1. CaSn₂ in R3̄m, #166, temperature: 1050, phases: both: r2SCAN+rVV10 AIMD heat of fusion evaluated at 1050 K 52.2 kJ/mol, ΔV/V_s (solid → liquid, 1050 K, AIMD) -2.5 %, ρ_melt at T = 1050 K from ab initio MD 4.85 g/cm3, mean atomic diffusivity D in the liquid phase (AIMD, 1050 K) 1.7 10⁻⁵ cm²/s, AIMD DOS at E_F of the melt at 1050 K 0.47 per eV and atom, crystal volume V at T = 1050 K from ab initio MD 32.48 Å^3/atom